HSE06 run on Ba3Cr2MoO9 [P63/mmc] finished: theoretical band gap E_g = 2.48 eV
HSE06 run on Li2BeGeO4 [C2221] finished: theoretical band gap E_g = 6.38 eV
HSE06 run on Be4AlAsSe4 [Cmc21] finished: theoretical band gap E_g = 3.45 eV
r2SCAN run on corundum-type Ti2O3 [R-3c] finished: theoretical band gap E_g = 0.00 eV [experiment: band gap 0.1 eV (corundum, approximate, low-temperature insulating phase)]
HSE06 run on LuMn4CuBe9As10 [Cm] finished: theoretical band gap E_g = 0.69 eV
r2SCAN run on MnPt6Zn [P4/mmm] finished: theoretical band gap E_g = 0.00 eV
HSE06 run on Li3CeBi2S6 [C2/m] finished: theoretical band gap E_g = 2.74 eV
r2SCAN run on Sc3Zn2Al3 [Cmcm] finished: theoretical band gap E_g = 0.00 eV